r2SCAN meta-GGA predicts that CsRuPt3P2 (space group #38) (remark: the magnetic order is undecided) has a magnetic moment per formula unit of 0.00 μB.

r2SCAN+rVV10 gives CrSe (space group #66) a magnetic moment of 4.0 μB/formula unit.

r2SCAN meta-GGA gives TiNb3S4Se4 (space group #156) (remark: another spin order may be lower) a total magnetic moment of 2.46 μB/formula unit.

r2SCAN meta-GGA gives Fe5Pt6Ni (space group Cmmm) a magnetic moment of 19.62 μB/formula unit.